Computed values

Ba2HfF8 (barium hafnium fluoride) (Cm)
functional: DFT (r2SCAN)
closest Hf–F contact distance: 2.01 Å
closest Ba–F contact distance: 2.61 Å

Sc2Fe5SnB2 (P4/mbm)
functional: DFT (r2SCAN)
closest Fe–B contact distance: 2.14 Å
closest Sc–B contact distance: 2.60 Å
closest Fe–Sn contact distance: 2.73 Å

Sr2Pt3Al4Ge (strontium platinum aluminum germanide) (P-4m2)
functional: DFT (r2SCAN)
closest Pt–Al contact distance: 2.53 Å
closest Al–Ge contact distance: 2.59 Å
closest Sr–Al contact distance: 3.32 Å

K2BaHg2Se4 (potassium barium mercury selenide) (C2/m)
functional: r²SCAN+rVV10
closest Hg–Se contact distance: 2.59 Å
closest Ba–Se contact distance: 3.22 Å
closest K–Se contact distance: 3.36 Å